Computed values

When Ba4PdAs2 (No. 122) (temperature: 600, bands: hse06, carriers: electrons, doping: 19) is calculated with AMSET without the carriers' screening of phonons (r2SCAN's bands fitted to HSE06's, with spin-orbit coupling), the S (AMSET, ne = 10¹⁹ cm⁻³, T = 600 K) is -396 uV/K, the AMSET-calculated power factor (PF) at 600 K, maximised over electron concentration is 10.1 μW/(cm K²), the maximum n-type power factor along the best axis at 600 K (AMSET) is 26.8 μW/(cm K²), the n-type power factor anisotropy at 600 K (AMSET, best-axis peak over worst-axis value at the same doping) is 15.2 and the peak n-type ZT at 600 K with an assumed lattice thermal conductivity is 0.47.

When ZnInSiAs3 (Cm) is calculated with r2SCAN+rVV10, the shear modulus is 39 GPa and the modulus of elasticity in tension is 99 GPa.

We ran DFT (r2SCAN) on SrCuP2O7 (P21/c) (at 300 K) and found that its 50% quantile of the κL-weighted phonon frequency distribution for a 100 nm grain size is 62 1/cm and its 90% quantile of the κL-weighted phonon frequency distribution for a 100 nm grain size is 181 1/cm.

We ran DFT (r2SCAN) on Ga8O5(BO4)(BO3)3 (Cm) and found that its elastic stiffness constant C11 is 206 GPa, its elastic stiffness constant C12 is 112 GPa, its elastic stiffness constant C13 is 101 GPa, its elastic stiffness constant C22 is 346 GPa, its elastic stiffness constant C23 is 103 GPa and its elastic stiffness constant C33 is 175 GPa.

We ran DFT (r2SCAN) on HfZr3Sb2As2 (No. 156) and found that its cell volume per atom is 22.2 Å3/atom.

We ran r2SCAN+U on SrMg14NiO16 (No. 123) and found that its specific heat at constant volume at 298 K is 0.825 J/(g K).

When ErCuAs2 (P4/nmm) is calculated with DFT (r2SCAN), the density of states at the Fermi level is 0.19 per eV per atom.

When Cu3AsS4 (Pmn21) is calculated with hybrid DFT (HSE06), the clamped-ion dielectric permittivity ε(∞) is 8.80, the optical index n is 2.97, the birefringence Δn is 0.060, the sub-bandgap reflectance is 0.246 and the optical polarizability is 25.0 Å³ per formula unit. Experimentally, Cu3AsS4 (Pmn21) has a refractive index of 3.14 (enargite, greatest principal value).

When FeAgZn2 (No. 166) is calculated with DFT (r2SCAN), the orbital-resolved DOS at EF for Fe 3d (eV⁻¹ per Fe atom) is 0.76, the orbital-resolved DOS at EF for Ag 4d (eV⁻¹ per Ag atom) is 0.037 and the orbital-resolved DOS at EF for Zn 3d (eV⁻¹ per Zn atom) is 0.008.

We ran r2SCAN with spin–orbit coupling on CB electrons in Na3BiO4 (No. 13) and found that its maximum PF/τ at 300 K is 2.6 ×10¹⁰ W/(m K² s), its maximum PF/τ at 600 K is 7.0 ×10¹⁰ W/(m K² s) and its maximum PF/τ at 900 K is 12 ×10¹⁰ W/(m K² s).

We ran DFT (r2SCAN) on AcAu2In2 (I4/mmm) and found that its Drude plasma energy ħΩ_p is 5.29 eV, its root-mean-square Fermi velocity is 7.71 ×10⁵ m/s, its ρλ is 14.2 ×10⁻¹⁶ Ω m², its smallest principal plasma frequency is 4.37 eV, its Drude plasma energy (maximum over directions) is 5.70 eV and its electrical resistivity times electron mean free path (ρ·λ) for transport along the best axis is 12.2 ×10⁻¹⁶ Ω m².

When BiPt2Te3 (No. 164) is calculated with r2SCAN+rVV10, the orbital-resolved DOS at EF for Bi 6s (eV⁻¹ per Bi atom) is 0.024, the orbital-resolved DOS at EF for Bi 6p (eV⁻¹ per Bi atom) is 0.85, the orbital-resolved DOS at EF for Pt 5d (eV⁻¹ per Pt atom) is 0.20, the orbital-resolved DOS at EF for Te 5s (eV⁻¹ per Te atom) is 0.029 and the orbital-resolved DOS at EF for Te 5p (eV⁻¹ per Te atom) is 0.31.

We ran r2SCAN+U+rVV10 on UVCl6 (No. 12) and found that its largest on-site spin moment (sphere-integrated) is 2.41 μ_B.

When Hf5Sn3 (No. 193) is calculated with OFR2, the density of states within about 0.4 eV of the Fermi energy is 0.597 states/eV per atom.

When CoPdAgIn (No. 47) is calculated with PBEsol+DMFT, the largest persistent d-electron local moment in the paramagnet is 1.639 μ_B, the largest instantaneous d-shell moment m_inst is 1.858 μ_B and the quasiparticle mass enhancement is 7.453.

We ran DFT (r2SCAN) on TaNb5Pt2 (P-4m2) and found that its density of states at the Fermi level is 1.21 per eV per atom.

We ran hybrid DFT (HSE06) on a neutral Mn interstitial (Mn_i) in TiMnGaC (No. 186) (calculated in a cell of 32 atoms) (remark: doubtful) and found that its net magnetic moment of the simulation cell (spin only) is 22.38 μ_B.

We ran DFT (r2SCAN) on Sc4SiN2S (P-6m2) and found that its reflectance at a wavelength of 450 nm is 40 %, its reflectance at a wavelength of 550 nm is 45 %, its reflectance at a wavelength of 633 nm is 49 % and its reflectance at a wavelength of 650 nm is 50 %.

When AgCuZrS3 (No. 62) is calculated with DFT (r2SCAN), the zz component of the Zr electric-field-gradient tensor in its principal axis system is 2.21 ×10²¹ V/m², the quadrupole asymmetry parameter for zirconium is 0.80, the abs(CQ) for Zr is 9.41 MHz and the highest nuclear quadrupole resonance frequency of zirconium is 2.57 MHz.

We ran DFT (r2SCAN) on GeSi7O16 (No. 71) and found that its shear modulus is 214 GPa and its modulus of elasticity in tension is 518 GPa.

When CoMnTeO6 (No. 102) is calculated with r2SCAN+U, the compression modulus is 203 GPa.

We ran DFT (r2SCAN) on W3Cr (No. 225) and found that its reflectance at a wavelength of 450 nm is 59 %, its reflectance at a wavelength of 550 nm is 56 %, its reflectance at a wavelength of 633 nm is 54 % and its reflectance at a wavelength of 650 nm is 54 %.

We ran r2SCAN with HSE06 band edges on Na vacancy in Na2MgSi5O12 (P2/c) (site 2e at 0 0.05 0.25) (remark: further charges may be stable) and found that its zero-phonon transition energy for electron capture by the q = 0 defect is 5.20 eV, its Franck-Condon shift dFC for capture of an electron by a center of charge 0 is 1.78 eV, its avg. phonon energy (e⁻ capture at q = 0) is 71 meV, its lower bound on the Huang–Rhys factor S for electron capture in charge state 0 is 24.9, its classical activation energy for non-radiative electron capture by a centre of charge 0 is 1.65 eV and its free-to-bound emission peak (radiative electron capture, initial q = 0) is 3.43 eV.

We ran r2SCAN+rVV10 on CsLi2HoI6 (No. 148) and found that its dNN(Li–I) is 2.98 Å, its dNN(Ho–I) is 3.00 Å and its dNN(Cs–I) is 3.81 Å.

We ran HSE06 with spin–orbit coupling on holes in Zn2InTaN4 (Pmn21) and found that its maximum PF/τ at 300 K with a Seebeck coefficient of at least 100 μV/K in magnitude is 4.4 ×10¹⁰ W/(m K² s).

We ran DFT (r2SCAN) on Cs3PdH5 (P4/mbm) and found that its ab-plane effective electron mass is 1.0 m₀ and its electron m* (∥ c) is 0.73 m₀.

When TaMo2S3Se3 (No. 8) is calculated with rev-vdW-DF2, the formation energy per atom is -0.90 eV/atom.

When a vacant O site (VO) in zinc-blende ZnO is calculated with DD-RSH-CAM (remark: further charges may be stable), the (+2/0) charge transition level above the VBM is 2.60 eV and the (+2/0) charge transition level below the CBM is 1.13 eV.

We ran HSE06 with spin–orbit coupling on cubic antiperovskite Ca3PN and found that its Seebeck coefficient α at 900 K without doping is -77 uV/K.

When Ag4Zn (No. 12) is calculated with DFT (r2SCAN), the ε2^inter(0.5 eV) is 62, the ε2^inter(0.75 eV) is 31, the ε2^inter(1 eV) is 14, the ε2^inter(1.25 eV) is 7.1, the ε2^inter(1.5 eV) is 4.5 and the ε2^inter(2 eV) is 2.2.

We ran r2SCAN with HSE06 band edges on interstitial S in MgAl2S4 (Pnma) (in the growth that favours it most) and found that its ΔHf (EF = E_VBM + Eg/2) is 2.11 eV.

We ran DFT (r2SCAN) on Sc2HfAs2 (No. 127) and found that its elastic stiffness constant C11 is 208 GPa, its elastic stiffness constant C12 is 61.7 GPa, its elastic stiffness constant C13 is 58.7 GPa, its elastic stiffness constant C33 is 177 GPa, its elastic stiffness constant C44 is 65.9 GPa and its elastic stiffness constant C66 is 81.6 GPa.